DFT results

formula & space group & system & method & result \\
\hline
tetragonal Co4Al & I4/m & (3 1 2)-oriented surface & DFT-r2SCAN & surface formation energy 2.5 J/m² \\
monoclinic tritin octafluoride (Sn3F8) & P2_1/c & - & r2SCAN+rVV10 shifted to the HSE06 gap & long-wavelength refractive index 1.72; optical permittivity ε_opt 2.97; real part of the complex refractive index at 589 nm 1.76; long-wavelength Δn 0.043; birefringence at a wavelength of 589 nm 0.049; Abbe number 27 \\
monoclinic CuAg5 & Cm & - & DFT-r2SCAN & lightness in the CIE L*a*b* color space 92; CIE 1976 a* coordinate 3; CIELAB b* 10; chroma in the CIE L*a*b* colour space 10 \\
rhombohedral In7NAs6 & R3m & - & GFN1-xTB (tight binding) & mean atomic volume 26 Å³/atom \\